Formula  Space group  Method  Result  expt.
copper tungstate  P-1  r2SCAN meta-GGA  computed bandgap energy 1.48 eV  band gap = 2.25 eV
EuBa₂I₆  P-62m  r²SCAN+rVV10  depth of the other spin channel's band edge below the valence band maximum 2.25 eV; width of the fully spin-polarized energy window above the CBM 0.07 eV  -
Zr₂SrO₅  P2₁/c  r2SCAN meta-GGA  crystal density 6.15 g/cc; energy relative to competing phases 77 meV atom⁻¹; cohesive energy 7.00 eV/atom  -
ZrCrSi2  Immm  r2SCAN meta-GGA  average QTAIM charge of Zr 1.48 e; average QTAIM charge of Cr 0.31 e; average QTAIM charge of Si -0.90 e  -